Computed values

Calculations on alpha-Ta2C (space group No. 164) with GGA-PBEsol yield a net moment per formula unit of 0.00 μB.
Calculations on Pb16Zr15WO48 (space group P1) with r²SCAN yield a net moment per formula unit of 0.00 μB.
Calculations on Ba2CuO2I (space group Pmmn) with r2SCAN+rVV10 yield a net moment per formula unit of 0.00 μB.
With rSCAN, we obtain for TiCo2Al (space group No. 123) (remark: another spin order may be lower) a net moment per formula unit of 1.02 μB.
Calculations on Sc2Cr2Si2C (space group C2/m) with r²SCAN yield a net moment per formula unit of 0.00 μB.
With SOGGA, we obtain for CeWO4 (space group C2/c) (remark: another spin order may be lower) a net moment per formula unit of 0.94 μB.
With HSE, we obtain for ScRhO3 (space group No. 148) a net moment per formula unit of 0.00 μB.
Calculations on Y5HfZn6 (space group No. 71) with r²SCAN yield a net moment per formula unit of 0.70 μB.
With r2SCAN+D4, we obtain for Hg3F2 (space group Fdd2) a net moment per formula unit of 0.00 μB.
With DFT-LDA, we obtain for FeRh2In (space group No. 123) (remark: other calculations of this phase find no net moment) a net moment per formula unit of 4.16 μB.
Calculations on NaHg2AlO4 (space group No. 114) with r2SCAN+rVV10 yield a net moment per formula unit of 0.00 μB.
With r2SCAN+rVV10, we obtain for La2Ni5C3 (space group No. 127) a net moment per formula unit of 0.00 μB.
With r2SCAN+rVV10, we obtain for Ba2Ca2As2O (space group No. 139) a net moment per formula unit of 0.00 μB.
Calculations on Pd2Tl2In (space group No. 164) with r²SCAN yield a net moment per formula unit of 0.00 μB.
With r2SCAN+rVV10, we obtain for Al3AsP2 (space group Cc) a net moment per formula unit of 0.00 μB.
With r²SCAN, we obtain for Sc4ZnGa12 (space group Im-3m) a net moment per formula unit of 0.00 μB.
Calculations on RaBa2Cu2O5 (space group No. 63) with r2SCAN+U yield a net moment per formula unit of 0.00 μB.
Calculations on MnFeGa2F10 (space group No. 12) with r2SCAN+rVV10 (remark: another spin order may be lower) yield a net moment per formula unit of 9.00 μB.
With GGA-PBEsol, we obtain for Sc5Te6Se2 (space group No. 12) a net moment per formula unit of 0.00 μB.
With r²SCAN, we obtain for LiNi8Si2 (space group No. 71) (remark: the magnetic order is undecided) a net moment per formula unit of 0.20 μB.
Calculations on CaMgMnP2 (space group No. 156) with r²SCAN yield a net moment per formula unit of 0.00 μB.
With r²SCAN, we obtain for Ba2CoF6 (space group No. 225) a net moment per formula unit of 0.00 μB.
With r²SCAN, we obtain for MoReS4 (space group No. 187) (remark: another spin order may be lower) a net moment per formula unit of 0.90 μB.
Calculations on Sc2SbS5 (space group No. 2) with r2SCAN+rVV10 yield a net moment per formula unit of 0.00 μB.